Simulation summary

Compound, Space group, Case, Theory, Remark, Result
CaS2 (calcium disulfide), "Immm, No. 71", -, N12, -, mh* (harmonic average over directions) 0.514 m0; VRH shear modulus G 15.98 GPa; VRH-averaged elastic modulus E 43.22 GPa; polycrystalline Poisson's ratio ν (Hill average) 0.352; vL (polycrystal) 5.238 km/s
Zn4Be2Se4STe, "P1, No. 1", -, r2SCAN, -, mh* (harmonic average over directions) 0.389 m0
Cu2LuLaO4, "P-3m1, No. 164", -, PBEsol, doubtful, mh* (harmonic average over directions) 2.462 m0
Sc2TlRbS4, "P-6m2, No. 187", -, r2SCAN, -, mh* (harmonic average over directions) 0.832 m0
CsRbAgCuTe2, P-6m2, 2 + 2 superlattice, r2SCAN, -, mh* (harmonic average over directions) 0.198 m0
CsYRuH6, F-43m, -, N12, doubtful, mh* (harmonic average over directions) 3.490 m0
Nb2ScK3O8, "P-3m1, No. 164", -, SCAN+rVV10, -, mh* (harmonic average over directions) 2.907 m0
CdMgSeS, "I4_1md, No. 109", -, N12-SX, -, mh* (harmonic average over directions) 0.408 m0; highest phonon frequency at q = 0 for the cell used in the calculation 270.1 cm⁻¹